Simulation summary

compound & space group & method & result \\
\hline
ScZr2 & C2/m & DFT (r2SCAN) & energy above hull 17 meV/atom; cohesive energy 5.13 eV/atom; states at Fermi level 0.87 per eV per atom; unenhanced Sommerfeld coefficient 6.18 mJ/(mol K²); density 5.30 g/cm³ \\
orthorhombic Ga$_9$Zn$_2$Ba$_3$ & Immm, No. 71 & DFT (r2SCAN) & energy above hull 127 meV/atom; cohesive energy 2.83 eV/atom; states at Fermi level 0.39 per eV per atom; unenhanced Sommerfeld coefficient 12.7 mJ/(mol K²); density 6.11 g/cm³ \\
tetragonal AlW$_4$V$_5$ & P4/mmm, No. 123 & DFT (r2SCAN) & energy above hull 51 meV/atom; cohesive energy 6.00 eV/atom; states at Fermi level 0.62 per eV per atom; unenhanced Sommerfeld coefficient 14.7 mJ/(mol K²); density 11.69 g/cm³; formation energy with spin-orbit coupling -0.107 eV/atom \\
tetragonal Pd$_2$Rh$_4$Zr$_2$B & I4/mmm, No. 139 & DFT (r2SCAN) & energy above hull 6 meV/atom; cohesive energy 6.13 eV/atom; states at Fermi level 0.48 per eV per atom; unenhanced Sommerfeld coefficient 10.17 mJ/(mol K²); density 10.36 g/cm³ \\
tetragonal Cu$_2$LaGe$_3$ & I4/mmm, No. 139 & DFT (r2SCAN) & energy above hull 70 meV/atom; cohesive energy 4.32 eV/atom; states at Fermi level 0.29 per eV per atom; unenhanced Sommerfeld coefficient 4.14 mJ/(mol K²); density 7.27 g/cm³ \\
tetragonal InAu$_7$Sr$_2$ & P$\bar{4}$m2, No. 115 & DFT (r2SCAN) & energy above hull 39 meV/atom; cohesive energy 3.53 eV/atom; states at Fermi level 0.38 per eV per atom; unenhanced Sommerfeld coefficient 8.9 mJ/(mol K²); density 12.02 g/cm³; formation energy with spin-orbit coupling -0.537 eV/atom \\
Th2OsI2 & R-3m & r2SCAN+rVV10 & energy above hull 0.0 meV/atom; cohesive energy 5.86 eV/atom; states at Fermi level 0.22 per eV per atom; unenhanced Sommerfeld coefficient 2.65 mJ/(mol K²); density 9.06 g/cm³; formation energy with spin-orbit coupling -0.994 eV/atom \\
rhombohedral Ga$_4$RuCo$_2$Y & R$\bar{3}$m, No. 166 & DFT (r2SCAN) & energy above hull 114 meV/atom; cohesive energy 4.24 eV/atom; states at Fermi level 0.41 per eV per atom; unenhanced Sommerfeld coefficient 7.76 mJ/(mol K²); density 7.86 g/cm³ \\
orthorhombic Ag$_{10}$YCa & Pmmm, No. 47 & DFT (r2SCAN) & energy above hull 51 meV/atom; cohesive energy 3.03 eV/atom; states at Fermi level 0.49 per eV per atom; unenhanced Sommerfeld coefficient 13.8 mJ/(mol K²); density 8.15 g/cm³ \\
orthorhombic Mn$_8$Mo$_3$Si$_8$ & Pnma, No. 62 & DFT (r2SCAN) & energy above hull 0.0 meV/atom; cohesive energy 4.62 eV/atom; states at Fermi level 0.36 per eV per atom; unenhanced Sommerfeld coefficient 16.1 mJ/(mol K²); density 6.44 g/cm³ \\
Y4ScSb5 & I4/m & r2SCAN+rVV10 & energy above hull 15 meV/atom; cohesive energy 4.89 eV/atom; states at Fermi level 0.12 per eV per atom; unenhanced Sommerfeld coefficient 2.9 mJ/(mol K²); density 5.84 g/cm³; formation energy with spin-orbit coupling -1.337 eV/atom \\
tetragonal ordered NiGa$_{0.5}$Al$_{1.5}$ & P$\bar{4}$m2, No. 115 & DFT (r2SCAN) & energy above hull 110 meV/atom; cohesive energy 4.24 eV/atom; states at Fermi level 0.41 per eV per atom; unenhanced Sommerfeld coefficient 2.88 mJ/(mol K²); density 4.99 g/cm³ \\